[MACE-MPA-0 (machine-learned potential)] MgCu2ZnO4 (space group Pm): unit cell volume = 96.07 Å³, number of formula units Z = 1
[MACE-MPA-0 (machine-learned potential)] GaOPSr (space group P3m1): unit-cell volume (Z = 1) = 78.34 Å³
[DFT-PBEsol] AuBaMg2Si (space group Fmm2): unit cell volume = 479.1 Å³, number of formula units Z = 4
[SG4] Cd7Te8Zn (space group P3m1): unit cell volume = 535.0 Å³, number of formula units Z = 1
[PET-OMAD-S (machine-learned potential)] Hg2SSe (space group P-4m2): conventional cell volume (4 atoms) = 108.1 Å³, volume per atom = 27.03 Å³
[rVV10] ReSe3TaTe (space group P3m1): unit cell volume (Z = 1) = 138.5 Å³
[r2SCAN+rVV10] As3Bi4 (space group R-3m): unit cell volume (hexagonal axes) = 580.9 Å³, number of atoms in the cell = 21
[r2SCAN+U] BaLa2MnO6 (space group F-43m): unit-cell volume = 584.8 Å³, number of atoms in the cell = 40
[EAM (force field)] Pd2Au2AgCu2 (space group C2/m): volume of the conventional unit cell (14 atoms) = 208.9 Å³
[CHGNet 0.3.0 (machine-learned potential)] Be2PtRu (space group P4/mmm): conventional cell volume (4 atoms) = 44.48 Å³
[DFT-PBEsol] BrClCu2 (space group P-4m2): unit-cell volume = 80.55 Å³, number of formula units Z = 1
[r2SCAN+rVV10] GeSi2O6 (space group C2): volume of the unit cell (Z = 2) = 225.5 Å³
[MACE-MPA-0 (machine-learned potential)] CuPtScZn (space group F-43m): conventional cell volume (Z = 4) = 251.0 Å³
[MACE-MPA-0 (machine-learned potential)] BBe2F2O3Rb (space group R32): unit-cell volume (hexagonal axes) = 360.9 Å³, number of formula units Z = 3
[rVV10] CaPS3 (space group R-3): volume of the unit cell (hexagonal axes) = 712.2 Å³, number of formula units Z = 6
[PBE0] monoclinic HfO2 (space group P2_1/c): unit cell volume = 138.7 Å³, number of formula units Z = 4
[PET-OMat-S (machine-learned potential)] Cs2RbGaF6 (space group Fm-3m): conventional cell volume (40 atoms) = 811.3 Å³, volume per atom = 20.28 Å³
[SevenNet-0 (machine-learned potential)] MgZn4Se4Te (space group Imm2): conventional cell volume = 508.5 Å³, number of formula units Z = 2, volume per atom = 25.43 Å³
[r2SCAN+D3(BJ)] Br2Xe (space group I4/mmm): cell volume = 281.7 Å³, number of atoms in the cell = 6
[DFT-PBEsol] Cd5HgSe4Te2 (space group P3m1): conventional cell volume (12 atoms) = 362.3 Å³, volume per atom = 30.20 Å³
[SevenNet-l3i5 (machine-learned potential)] CoGa2Mg (space group P2_1/c): volume of the conventional unit cell = 245.9 Å³, number of formula units Z = 4, volume per atom = 15.37 Å³
[DFT-PBEsol] RuTi (space group Pm-3m): cell volume V = 28.34 Å³, number of atoms in the cell = 2
[DFT (LDA)] MoN (space group Pm-3m): cell volume (Z = 3) = 66.47 Å³
[DFT-PBE] AlGaSb2 (space group P-4m2): cell volume (4 atoms) = 119.9 Å³